First-principles data

crystal & space group & functional & result \\
\hline
YGaF6 & P-31c & GGA-PBE & calculated least direct gap 6.46 eV \\
KZnVO$_{4}$ & I-4 & HSE06 & calculated least direct gap 5.33 eV \\
HeAs$_{2}$Se$_{3}$ & Pmn2$_{1}$ & HSE06 & calculated least direct gap 2.67 eV \\
Na3NiF6 & P-1 & r²SCAN+U & calculated least direct gap 1.37 eV \\
RbScSe2 & R-3m & HSEsol & calculated least direct gap 3.04 eV; density 4.49 g/cm³; energy above competing phases -60 meV/atom \\
ZnPtV$_{2}$O$_{8}$ & C2/m & HSE06 & calculated least direct gap 3.55 eV \\
Bi$_{2}$AlSe$_{4}$Br & C2/m & HSE06 & calculated least direct gap 2.01 eV \\
Li$_{3}$AlF$_{6}$ & R3 & HSE06 & calculated least direct gap 10.98 eV \\